DFT results

| compound | space group | method | Cv (T = 50 K) [J/(mol K)] | Cv (T = 100 K) [J/(mol K)] | Cv (T = 200 K) [J/(mol K)] | Cv (T = 298 K) [J/(mol K)] | Cv (T = 600 K) [J/(mol K)] | Cv (T = 1000 K) [J/(mol K)] | measured |
|---|---|---|---|---|---|---|---|---|---|
| ZrCoSi | Pnma | r2SCAN meta-GGA | 10.8 | 34.8 | 58.5 | 66.6 | 72.6 | 74.1 | - |
| ZrSnO4 | C2/c, #15 | r2SCAN meta-GGA | 12.6 | 42.0 | 87.6 | 112.2 | 138.0 | 145.2 | - |
| Ba3Y2Cu2PtO10 | C2/m | r2SCAN meta-GGA | 77 | 184 | 313 | 373 | 427 | 441 | - |
| MgNiGe2O6 | C2/c, #15 | r²SCAN+U | 21 | 70 | 142 | 181 | 226 | 240 | - |
| NdPd2Si2 | I4/mmm, #139 | r2SCAN meta-GGA | 36.5 | 74.5 | 105.5 | 115.0 | 122.0 | 124.0 | - |
| Sc3Se2S2 | C2/m, #12 | r2SCAN meta-GGA | 33.6 | 93.8 | 145.6 | 160.3 | 170.8 | 173.6 | - |
| SrCa3Ti4O12 | Pm | r2SCAN meta-GGA | 50 | 160 | 316 | 392 | 466 | 486 | - |
| Sr2Ta2O7 | C2/m, #12 | r2SCAN meta-GGA | 50 | 111 | 179 | 214 | 254 | 266 | - |
| Cs2PdI2Cl4 | I4/mmm, #139 | r²SCAN+rVV10 | 122.4 | 172.8 | 206.1 | 215.1 | 222.3 | 223.2 | - |
| Rb2AgGaF6 | Fm-3m, #225 | r2SCAN meta-GGA | 88 | 146 | 202 | 224 | 242 | 247 | - |
| HgCdTe2 | Pnma | r²SCAN+rVV10 | 60.8 | 84.8 | 95.6 | 97.6 | 99.2 | 99.6 | - |
| Mg3VO4 | Cmmm, #65 | r²SCAN+U | 4.8 | 36.0 | 110.4 | 149.6 | 184.8 | 194.4 | - |
| CdSO4·H2O | P21/c | r2SCAN meta-GGA | 30.6 | 63.0 | 102.6 | 129.6 | 174.6 | 196.2 | heat capacity = 32.16 cal/(mol K) for CdSO4(H2O)1 (298 K) |
| MnPtSbO6 | C2/c, #15 | r²SCAN+U | 18.9 | 57.6 | 124.2 | 163.8 | 206.1 | 216.9 | - |
| CuSe2O5 | C2/c, #15 | r²SCAN+rVV10 | 32.8 | 71.2 | 123.2 | 152.0 | 184.0 | 193.6 | - |
| Dy3CuSnSe7 | P63, #173 | r2SCAN meta-GGA | 128 | 222 | 275 | 288 | 296 | 299 | - |
| CsGdZnSe3 | Cmcm, #63 | r²SCAN+rVV10 | 69.0 | 115.2 | 139.2 | 144.6 | 148.2 | 149.4 | - |
| Li2VO(SO4)2 | I4cm, #108 | r²SCAN+U | 41 | 92 | 172 | 224 | 298 | 328 | - |
| Co2GeO4 | R-3m | r²SCAN+U | 13.3 | 48.3 | 103.6 | 132.3 | 161.7 | 169.4 | - |
| TlCrF4 | C2/c, #15 | r²SCAN+U | 38.4 | 71.4 | 109.2 | 126.6 | 142.8 | 147.0 | - |
| Ba3Zr2S7 | P42/mnm | r²SCAN+rVV10 | 107 | 194 | 259 | 280 | 294 | 298 | - |
| monoclinic Cr3Se4 | - | r2SCAN meta-GGA | 44.8 | 109.2 | 153.3 | 164.5 | 172.2 | 173.6 | - |
| KNO2 | P21/c | r2SCAN meta-GGA | 32.8 | 57.6 | 70.8 | 76.0 | 88.0 | 94.4 | KNO2 (rhombic): heat capacity = 25.67 cal/(mol K) (298 K) |
| Mg4MnTe4S | I-4, #82 | r²SCAN+rVV10 | 86 | 155 | 215 | 232 | 245 | 248 | - |
| K2Ag4S3 | C2/m, #12 | r2SCAN meta-GGA | 107.1 | 170.1 | 207.0 | 216.0 | 222.3 | 224.1 | - |
| La3VO5(OH)3 | P21/m | r²SCAN+U | 45 | 118 | 220 | 272 | 326 | 344 | - |
| LaNiSi | I41md | r2SCAN meta-GGA | 24.3 | 48.6 | 65.4 | 70.2 | 73.8 | 74.4 | - |
| RhF4 | P21/c, #14 | r²SCAN+rVV10 | 18.5 | 46.5 | 81.0 | 99.0 | 117.0 | 121.5 | - |
| MnCoGe | P3m1, #156 | r2SCAN meta-GGA | 17.1 | 43.8 | 64.2 | 69.6 | 73.5 | 74.4 | - |
| CaCd2 | Imma, #74 | r2SCAN meta-GGA | 39.3 | 61.8 | 71.1 | 73.2 | 74.4 | 74.7 | - |
| HgCd5O6 | C2/m | r2SCAN meta-GGA | 73 | 157 | 240 | 269 | 290 | 296 | - |
| GeO2 | I-42d, #122 | r2SCAN meta-GGA | 9.9 | 23.1 | 41.1 | 52.2 | 66.6 | 71.4 | GeO2 (trigonal, C8 type, P3121): heat capacity = 52.09 J/(mol K) (298 K) |